formula & symmetry & system & functional & remark & result \\
\hline
Be2GeSiAs4 & I-4 & substitutional O impurity at the As site, in the growth limit that most favours this defect & r2SCAN with HSE06 band edges & - & charge-state +1 formation energy (E_F at the VB maximum) 3.49 eV; charge-state 0 formation energy (E_F at the VB maximum) 3.65 eV; charge-state -1 formation energy (E_F at the VB maximum) 4.31 eV \\
Bi3InO6 & R-3 & Sn on Bi's site, in the growth that favours it most & r2SCAN with HSE06 band edges & - & charge-state -1 formation energy (E_F at the VB maximum) 3.68 eV \\
Zn2TeSe & R3m & native Te interstitial, in the growth limit that most favours this defect & r2SCAN+rVV10 with HSE06 band edges & - & charge-state +2 formation energy (E_F at the VB maximum) 2.76 eV; charge-state +1 formation energy (E_F at the VB maximum) 2.44 eV \\
Sn2TiO4 & P4_2/mbc & substitutional Cl impurity at the O site, Wyck. 8h, x/a = 0.1, y/b = 0.62, z/c = 0, allowed chemical potentials that minimize the defect's E_f & r2SCAN with HSE06 band edges & - & charge-state +1 formation energy (E_F at the VB maximum) 0.24 eV; charge-state 0 formation energy (E_F at the VB maximum) 1.65 eV \\
ScYRb2Te4 & P2/m & interstitial H, in the growth limit that most favours this defect & r2SCAN+rVV10 with HSE06 band edges & further charges may be stable & charge-state +1 formation energy (E_F at the VB maximum) 1.14 eV; charge-state -1 formation energy (E_F at the VB maximum) 2.77 eV \\
nordenskiöldine (CaSnB2O6) & - & substitutional Be impurity at the B site, in the growth limit that most favours this defect & r2SCAN with HSE06 band edges & - & charge-state +2 formation energy (E_F at the VB maximum) 1.05 eV; charge-state 0 formation energy (E_F at the VB maximum) 2.00 eV; charge-state -1 formation energy (E_F at the VB maximum) 3.95 eV \\
Cd4Te3S & Pmn2_1 & substitutional In impurity at the Cd site, 2a (0, 0.83, 0.46), allowed μ_i giving the lowest defect ΔH_f & r2SCAN+rVV10 with HSE06 band edges & - & charge-state +1 formation energy (E_F at the VB maximum) -0.93 eV; charge-state 0 formation energy (E_F at the VB maximum) 0.69 eV; charge-state -1 formation energy (E_F at the VB maximum) 2.53 eV \\
TiZrBa2O6 & Fm-3m & Ti-on-Zr antisite defect, in the growth limit that most favours this defect & r2SCAN with HSE06 band edges & further charges may be stable & charge-state -1 formation energy (E_F at the VB maximum) 3.89 eV \\
SnHg2Rb2Te4 & C2/m & substitutional In impurity at the Sn site, in the growth limit that most favours this defect & r2SCAN+rVV10 with HSE06 band edges & further charges may be stable & charge-state +1 formation energy (E_F at the VB maximum) 0.26 eV \\
Zn2Rb2AsP & P-6m2 & substitutional Gd impurity at the Zn site, 1c (1/3, 2/3, 0), at the chemical potentials most favorable to the defect & r2SCAN+rVV10 with HSE06 band edges & further charges may be stable & charge-state +1 formation energy (E_F at the VB maximum) 1.74 eV; charge-state 0 formation energy (E_F at the VB maximum) 2.50 eV; charge-state -1 formation energy (E_F at the VB maximum) 4.30 eV \\
InN & F-43m & Zn on In's site, in equilibrium with the phases into which the crystal would decompose & r2SCAN with HSE06 band edges & - & charge-state 0 formation energy (E_F at the VB maximum) 2.02 eV; charge-state -1 formation energy (E_F at the VB maximum) 2.21 eV \\
SrBa2As4 & Fdd2 & substitutional Se impurity at the As site, 16b position, fractional coordinates 0.09, 0.33, 1.0, optimal growth conditions for forming the defect & r2SCAN+rVV10 with HSE06 band edges & - & charge-state +1 formation energy (E_F at the VB maximum) 0.52 eV; charge-state 0 formation energy (E_F at the VB maximum) 1.00 eV; charge-state -1 formation energy (E_F at the VB maximum) 1.76 eV \\
MoS2 & P63/mmc & S vacancy, in the growth that favours it most & r2SCAN+rVV10 with HSE06 band edges & The perfect crystal gains by a distortion that a defect or a carrier set off in another calculation, so it is probably unstable at 0 K, and these numbers are for the undistorted form & charge-state 0 formation energy (E_F at the VB maximum) 1.64 eV; charge-state -1 formation energy (E_F at the VB maximum) 3.00 eV; charge-state -2 formation energy (E_F at the VB maximum) 4.71 eV \\
monoclinic perovskite ScBiO3 & - & substitutional Cl impurity at the O site, 8f site at (0.16, 0.46, 0.37), most favorable growth conditions for the defect & r2SCAN with HSE06 band edges & - & charge-state +1 formation energy (E_F at the VB maximum) -0.31 eV; charge-state 0 formation energy (E_F at the VB maximum) 3.05 eV; charge-state -1 formation energy (E_F at the VB maximum) 6.87 eV \\
HfO2 & Pca21 & C on O's site, site 4a at 0.23 0.96 0.75, in the growth that favours it most & r2SCAN with HSE06 band edges & - & charge-state +4 formation energy (E_F at the VB maximum) -6.46 eV; charge-state -1 formation energy (E_F at the VB maximum) 7.40 eV; charge-state -2 formation energy (E_F at the VB maximum) 10.47 eV \\
ZnTmCsTe3 & Cmcm & substitutional Al impurity at the Zn site, in the growth limit that most favours this defect & r2SCAN+rVV10 with HSE06 band edges & - & charge-state +1 formation energy (E_F at the VB maximum) -0.85 eV; charge-state -1 formation energy (E_F at the VB maximum) 3.00 eV \\
LuBi3O6 & R-3 & Cl on O's site, site 18f at 0.02 0.17 0.87, in the growth that favours it most & r2SCAN with HSE06 band edges & further charges may be stable & charge-state +1 formation energy (E_F at the VB maximum) -0.29 eV \\
CuLa3SiS7 & P6_3 & substitutional Mg impurity at the La site, in the growth limit that most favours this defect & r2SCAN with HSE06 band edges & further charges may be stable & charge-state +1 formation energy (E_F at the VB maximum) 1.49 eV; charge-state 0 formation energy (E_F at the VB maximum) 1.70 eV; charge-state -1 formation energy (E_F at the VB maximum) 2.31 eV \\
Mg2HfO4 & C2/m & Dy on Mg's site, in the growth that favours it most & r2SCAN with HSE06 band edges & further charges may be stable & charge-state +1 formation energy (E_F at the VB maximum) -3.15 eV; charge-state 0 formation energy (E_F at the VB maximum) 1.49 eV; charge-state -1 formation energy (E_F at the VB maximum) 7.50 eV \\
ZnMg2Te3 & Cc & substitutional Li impurity at the Mg site, 4a (0, 0.08, 0), allowed μ_i giving the lowest defect ΔH_f & r2SCAN+rVV10 with HSE06 band edges & further charges may be stable & charge-state 0 formation energy (E_F at the VB maximum) 0.96 eV; charge-state -1 formation energy (E_F at the VB maximum) 1.49 eV \\
NaCl-type SrSe & - & substitutional Ba impurity at the Sr site, in the growth limit that most favours this defect & r2SCAN+rVV10 with HSE06 band edges & - & charge-state 0 formation energy (E_F at the VB maximum) 0.28 eV \\
B3 BeTe & - & substitutional F impurity at the Te site, in the growth limit that most favours this defect & r2SCAN with HSE06 band edges & - & charge-state +1 formation energy (E_F at the VB maximum) 1.57 eV; charge-state 0 formation energy (E_F at the VB maximum) 3.37 eV; charge-state -1 formation energy (E_F at the VB maximum) 5.18 eV; charge-state -2 formation energy (E_F at the VB maximum) 7.19 eV; charge-state -3 formation energy (E_F at the VB maximum) 10.70 eV \\
BaAl4S7 & Pmn21 & Al vacancy, site 4b at 0.25 0.18 0.42, in the growth that favours it most & r2SCAN with HSE06 band edges & - & charge-state +3 formation energy (E_F at the VB maximum) -0.39 eV; charge-state +2 formation energy (E_F at the VB maximum) -0.12 eV; charge-state +1 formation energy (E_F at the VB maximum) 0.57 eV; charge-state 0 formation energy (E_F at the VB maximum) 2.22 eV; charge-state -1 formation energy (E_F at the VB maximum) 3.33 eV; charge-state -2 formation energy (E_F at the VB maximum) 5.78 eV \\
M-type LuTaO4 & C2/c & Cl on O's site, site 8f at 0.16 0.29 0.66, in the growth that favours it most & r2SCAN with HSE06 band edges & further charges may be stable & charge-state +1 formation energy (E_F at the VB maximum) -1.43 eV; charge-state 0 formation energy (E_F at the VB maximum) 2.80 eV; charge-state -1 formation energy (E_F at the VB maximum) 7.53 eV \\